- Ag44O15 (P-42m): r²SCAN volume of the unit cell 1038 Å³, number of formula units Z 1
- Si4GeSn3 (P2): PET-OMat-S (machine-learned potential) volume of the unit cell 209.5 Å³, number of formula units Z 1
- KYTe2 (R-3m): LDA volume of the unit cell (hexagonal axes, Z = 3) 393.9 Å³
- SnOS (P213): LDA volume of the unit cell 183.3 Å³, number of formula units Z 4
- NaZrSe2 (I41/amd): r²SCAN volume of the unit cell 347.0 Å³, number of formula units Z 4
- Cs2Rb7Br9 (Amm2): r²SCAN volume of the unit cell (Z = 2) 1717 Å³, volume per atom 47.70 Å³
- Y3Fe2Zn (P4/mmm): PBEsol (remark: doubtful: it relaxed to a cell whose proportions differ from the given one's by over 8%) volume of the unit cell (6 atoms) 118.2 Å³
- Ta6FeSb2 (P-62m): MACE-MPA-0 (machine-learned potential) volume of the unit cell (Z = 1) 161.9 Å³, volume per atom 17.99 Å³
- ordered In1.5Ga0.5O3 (R-3): HSE06 volume of the unit cell (hexagonal axes) 729.0 Å³, number of atoms in the cell 60
- Hf2SiO (R-3m): PBE volume of the unit cell (hexagonal axes) 185.1 Å³, number of atoms in the cell 12, volume per atom 15.43 Å³
- AuPd4In (Cmmm): HSEsol volume of the unit cell 187.0 Å³, number of atoms in the cell 12, volume per atom 15.59 Å³
- ordered Al0.5In0.5N (R-3m): LDA volume of the unit cell (hexagonal axes, 12 atoms) 122.4 Å³
- CdPb3Se3Te (R3m): r²SCAN volume of the unit cell (hexagonal axes) 784.6 Å³, number of atoms in the cell 24
- TaFeSi (Pnma): r²SCAN volume of the unit cell 163.6 Å³, number of formula units Z 4, volume per atom 13.63 Å³
- ordered ZrZnGa0.5Al0.5 (P-6m2): PET-OMAD-S (machine-learned potential) volume of the unit cell 101.4 Å³, number of atoms in the cell 6
- GeSeTe (I212121): HSE06 volume of the unit cell (Z = 4) 391.0 Å³, volume per atom 32.58 Å³
- Mg2YNbO6 (R3): r²SCAN volume of the unit cell (hexagonal axes, 30 atoms) 347.9 Å³
- trigonal Li2ZrF6: SCAN volume of the unit cell 97.23 Å³, number of formula units Z 1
- NaBaHfBiO6 (F-43m): SevenNet-0 (machine-learned potential) volume of the unit cell 590.7 Å³, number of formula units Z 4
- Ga2AlBP3Sb (P3m1): r²SCAN volume of the unit cell (Z = 1) 160.3 Å³
- NbHf2SiC4 (P3m1): r²SCAN+D3(BJ) volume of the unit cell 111.3 Å³, number of formula units Z 1
- ZrTe2Se (P21/m): r²SCAN+D4 volume of the unit cell 227.5 Å³, number of formula units Z 2, volume per atom 28.44 Å³
- MgZrN2 (R-3m): r²SCAN volume of the unit cell (hexagonal axes) 137.3 Å³, number of atoms in the cell 12, volume per atom 11.44 Å³
- ScFe4P2 (P42/mnm): PBEsol volume of the unit cell (14 atoms) 162.5 Å³